DFT results

sodium nickel dioxide (NaNiO2) (space group Pmmn), (100) surface, t_film = 8.4 Å / PBEsol+DMFT / electronic specific heat coefficient 21.736 mJ/(mol K²)
MgNi2Ga (space group P4/mmm) / PBEsol+DMFT / electronic specific heat coefficient 8.300 mJ/(mol K²)
cobalt mononitride (CoN) (space group P-6m2) / PBEsol+DMFT / electronic specific heat coefficient 7.962 mJ/(mol K²)
ScZnAl2 (space group Cmcm) / DFT (r2SCAN) / energy above the convex hull 49 meV/atom / energy of cohesion 3.57 eV/atom / density of states at the Fermi level 0.28 per eV per atom / band-structure Sommerfeld coefficient γ_band 2.60 mJ/(mol K²) / ρ_calc 4.06 g/cm³